Simulation summary

We ran LDA on CrFeIr2 [I-4m2] and found that its total magnetic moment per formula unit is 0.00 μB.